Calculated properties

[r2SCAN] TlSmW2O8 (space group C2/c) (remark: 4f levels left out): convex hull distance ΔE_hull = 0.0 meV atom⁻¹, mass per unit volume = 8.57 g/cm³, energy of formation including the spin-orbit interaction = -2.549 eV atom⁻¹
[r2SCAN] CrNi₁₄Pt (space group P4/mmm): absolute value of the spin moment μS at the Cr site (SOC included) = 2.87 μ_B, absolute value of the spin moment μS at the Pt site (SOC included) = 0.38 μ_B, spin contribution to the total magnetic moment with SOC = 13.61 μB per formula unit
[r²SCAN+U] LiCoMnO₄ (space group Imma): maximum spin moment within an atomic sphere = 2.66 μ_B, energy of the most stable non-altermagnetic spin configuration with respect to the most stable altermagnetic one = -12 meV per magnetic atom
[r2SCAN] HfTi₄Os (space group C2/m): Hf 5d PDOS at EF (states/eV/Hf atom) = 0.47, Ti 3d PDOS at EF (states/eV/Ti atom) = 0.83, Os 5d PDOS at EF (states/eV/Os atom) = 0.12
[r2SCAN] Ta₅Nb₂Co₆ (space group R3̄m): mean Bader atomic volume of tantalum = 15.2 Å^3, mean Bader atomic volume of niobium = 14.6 Å^3, mean Bader atomic volume of cobalt = 13.1 Å^3
[r²SCAN+rVV10] Cr₀.₂₆₇Ge₀.₇₃₃Te (space group R3m), randomly mixed alloy: ⟨dNN(Ge–Te)⟩ = 2.97 angstrom, ⟨dNN(Cr–Te)⟩ = 2.88 angstrom
[HSE06] Au₅Zn₂Ga₂, thin (001)-oriented layer, approximately 10 Å thick, indexed in the unit cell of the ordered structure (remark: doubtful): electronic density of states near the Fermi level (within about 0.2 eV) = 0.206 states/eV per atom
[HSE06] tetragonal ZrAl₃: lattice constant a = 3.994 angstrom, lattice constant c = 17.276 angstrom [experiment: a = 4.01, c = 17.29 Å (ZrAl3 type (D0_23))]
[r²SCAN with HSE06 band edges] Ta₂Pt₃Se₈ (space group Pbam), Seᵢ, in the growth regime where the defect forms most readily (remark: further charges may be stable): defect formation energy ΔHD,q (q = 0, EF = EV) = 1.61 eV, defect formation energy ΔHD,q (q = -1, EF = EV) = 3.20 eV, defect formation energy ΔHD,q (q = -2, EF = EV) = 4.61 eV
[r²SCAN+U] Ag₃CuO₂ (space group R3̄m): magnetic moment per atom = 0.00 μB/atom
[r2SCAN] TaMo₂ (space group I4/mmm): unscreened Drude plasma frequency ħω_p = 6.94 eV, minimum principal-axis bare plasma energy ħω_p,min = 6.48 eV, lowest volume plasmon energy Ep = 10.83 eV, −Re(ε)/Im(ε) at a wavelength of 633 nm = 0.00, solar absorptance of an opaque sample = 36 %, visible transmittance T_vis at a film thickness of 10 nm = 18 %
[r²SCAN+rVV10 shifted to the HSE06 gap] InBr₃ (space group C2/m): refractive index (589 nm, nearly ⊥ ab plane) = 2.05, refractive index for 589 nm light polarised at an angle of 7° to the a-axis = 2.07, refractive index along the b axis at 589 nm = 2.07
[HSE06] wurtzite BeO, nearest-neighbor V_O–F_O pair: binding energy of the complex for F_O⁺¹ + V_O⁺² -> (F_O-V_O)⁺³ (positive if bound) = -1.11 eV, binding energy of the complex for F_O⁺¹ + V_O⁰ -> (F_O-V_O)⁺¹ (positive if bound) = 0.06 eV, binding energy of the complex for F_O⁰ + V_O⁰ -> (F_O-V_O)⁰ (positive if bound) = 1.17 eV, binding energy of the complex for F_O⁻¹ + V_O⁰ -> (F_O-V_O)⁻¹ (positive if bound) = 1.23 eV
[r²SCAN+rVV10] Cu₃WTe₄ (space group P4̄3m): mean Bader atomic volume of copper = 15.1 Å^3, mean Bader atomic volume of tungsten = 18.4 Å^3, mean Bader atomic volume of tellurium = 33.5 Å^3
[r2SCAN] Ca₃Au₂In₄ (space group C2/m): heat of formation = -0.68 eV atom⁻¹
[DD-r²SCANH] marcasite-type FeP2 (space group Pnnm): calculated band gap = 1.11 eV [experiment: band gap 0.37 eV]